Calculated properties

1. TlZnMoO₅H (space group P2₁/c, #14): r2SCAN+rVV10 formation energy -1.6 eV/atom
2. Lu₂B (space group P3̄m1, #164): r2SCAN, for the best-conducting or the mean polarisation (remark: above a zero of ε1 at 2.45 eV that is too damped to count) energy of the lowest-lying plasmon mode for the most conducting or the mean polarization 15.81 eV
3. Mn₃Co₂O₈ (space group R3m, #160): r2SCAN+U largest atomic magnetic moment 2.63 μ_B, Js 0.25 T
4. Al₂InP₂As (space group I4̄m2, #119), biaxial ε∥ = -1.5%, (001) plane: HSE06@PBE calculated electronic band gap 2.0 eV
5. Ti₂GeC MAX phase: r2SCAN fraction of incident solar radiation absorbed by a flat surface 47 %, localised surface plasmon Q factor (−ε1/ε2) for 450 nm light 0.00, optical reflectance for 450 nm light 47 %, ΔR between polarizations at 450 nm 11 points
6. NbTi₃C₄ (space group I4/mmm, #139): r2SCAN magnetic moment 0.0 μ_B/atom
7. Ga₄Mo (space group Im3̄m, #229): r2SCAN calculated density 6.26 g/cm3, cohesive energy 3.57 eV/atom, D(EF) 0.04 per eV per atom
8. half-Heusler CuMgSb: r2SCAN fraction of incident solar radiation absorbed by a flat surface 57 %, localised surface plasmon Q factor (−ε1/ε2) for 250 nm light 0.84, optical reflectance for 250 nm light 60 %, daylight transmittance at a film thickness of 10 nm 24 %
9. 2H-SiC (space group P6₃mc, #186), biaxial ε∥ = +1.5%, (101̄0) plane: PBEsol unit-cell edge length c 5.123 Å, calculated density 3.142 g/cm3, nearest-neighbor distance averaged over all atoms 1.889 Å, shortest bond length from Si to its first coordination sphere 1.889 Å, longest Si bond length in the first coordination shell 1.921 Å, εzz (z normal to the (101̄0) plane) -0.476 % [measured: unstrained SiC (2H wurtzite, P63mc): density = 3.2 g/cm³ (single crystal, X-ray density, X-ray diffraction); unstrained SiC (2H, P63mc): a = 3.076, c = 5.048 Å]
10. Lu2Os (space group I4/mmm): PBE calculated density 12.76 g/cm3, decomposition energy (negative if stable) 26 meV/atom, cohesive energy 5.86 eV/atom, D(EF) 0.41 per eV per atom
11. Sn₅Ni₂Na₄O₁₄ (space group C2, #5): r2SCAN+U largest atomic magnetic moment 1.70 μ_B, Js 0.00 T, energy of the lowest non-ferromagnetic order relative to the ferromagnetic state -1 meV per magnetic atom
12. tetradymite-type Sb2SeTe2 (space group R-3m), sheet, 3 layers: MACE-MPA-0+D3(BJ) (machine-learned potential) cleavage energy Ecl 0.4 J m⁻²
13. GaBiF₆ (space group R3̄, #148): HSE06 calculated electronic band gap 6.7 eV
14. PtHfSi (space group F4̄3m, #216), biaxial ε∥ = +1.2%, (001) plane: PBEsol hole effective mass mh* harmonically averaged over directions 0.411 mₑ, arithmetic mean of the Voigt and Reuss shear moduli 69.19 GPa, E_Hill 182.3 GPa, energy relative to the unstrained structure 3.599 meV/atom, mean in-plane stress σ∥ (positive = tensile) 2.657 GPa
15. AlB2N2P (space group P3m1), -2% biaxial strain in the (0001) plane: HSEsol calculated lowest direct band-gap energy E_dir 2.364 eV
16. Si, P = 6 GPa: PBE arithmetic mean of the Voigt and Reuss shear moduli 64.37 GPa, E_Hill 162.4 GPa, elastic stiffness coefficient c11 177.8 GPa, elastic stiffness coefficient c12 81.59 GPa, elastic stiffness coefficient c44 78.21 GPa [measured: Si (Fd-3m) at ambient pressure: shear modulus = 64.1 GPa, Young's modulus = 161 GPa (polycrystal, polysilicon); Si (cubic, Fd-3m) at ambient pressure: C11 = 166 GPa (single crystal, 298 K), C44 = 79.6 GPa (single crystal, 298 K); Si (diamond, Fd-3m) at ambient pressure: C12 = 63.9 GPa (single crystal, pure)]